tetragonal ZrRh₅As (P4/mmm, No. 123) / DFT-r2SCAN / Fermi-level density of states 0.64 per eV per atom
chalcopyrite AgInTe₂, N_Te defect, growth conditions giving the lowest defect formation energy / r2SCAN+rVV10 with HSE06 band edges / formation energy (charge 0, Fermi level at VBM) 3.58 eV / formation energy (charge -1, Fermi level at VBM) 3.61 eV
tetragonal Mn₃As (I4mm, No. 107) / DFT-r2SCAN / Mn 3d electron count per atom (filled states) 5.7 / manganese 3d band centre (filled states only, Fermi level at zero) -2.75 eV / As 4s electron count per atom (filled states) 1.7 / arsenic 4s band centre (filled states only, Fermi level at zero) -12.35 eV / As 4p electron count per atom (filled states) 4.1 / arsenic 4p band centre (filled states only, Fermi level at zero) -4.80 eV
YPtGa2Al4 (P4/mmm) / DFT-r2SCAN / imaginary part of the interband dielectric function at 0.5 eV 37 / imaginary part of the interband dielectric function at 0.75 eV 43 / imaginary part of the interband dielectric function at 1 eV 32 / imaginary part of the interband dielectric function at 1.25 eV 29 / imaginary part of the interband dielectric function at 1.5 eV 26 / imaginary part of the interband dielectric function at 2 eV 22
sulvanite-type Cu₃VTe₄ / r2SCAN+rVV10 and r2SCAN / max. thickness-shear k² 0.8 % / largest thin-film piezoelectric coefficient e_31,f 0.14 C/m2 / energy-harvesting figure of merit FOM_max 0.2 GPa
orthorhombic Y₃CuN (Cmcm, No. 63) / DFT-r2SCAN / B 82.4 GPa
perovskite YGaO₃ (Pnma, No. 62) / DFT-r2SCAN / mean on-site force constant Φ_ii of Y 231 N/m / mean on-site force constant Φ_ii of Ga 276 N/m / mean on-site force constant Φ_ii of O 195 N/m
tetragonal La₂Cu₂O₂SeS (P4mm, No. 99) / DFT-r2SCAN / max. polar LO freq. 551 cm-1
tetragonal Hf₃Mn₂Ag (P4/mmm, No. 123), at 5 GPa / DFT (LDA) / density of states within about 0.2 eV of the Fermi energy 0.753 states/eV per atom
monoclinic Ca₄YO(BO₃)₃ (Cm, No. 8) / DFT-r2SCAN / second-order elastic constant C44 28.3 GPa / second-order elastic constant C55 47.0 GPa / second-order elastic constant C66 56.0 GPa / second-order elastic constant C15 5.1 GPa / second-order elastic constant C25 0.6 GPa / second-order elastic constant C35 4.3 GPa
Sc6PtGa2 (Immm) / DFT-r2SCAN / volume 20.7 A^3/atom
cubic Cd₃BeSe₄ (P4̄3m, No. 215), In_Cd defect / r2SCAN+rVV10 with HSE06 band edges / (1+/0) donor level above the valence band 2.10 eV / donor ionization energy (1+/0) 0.02 eV